Rb2KIrO6 (Fm-3m) by r2SCAN → conduction-band effective mass 1.40 m_e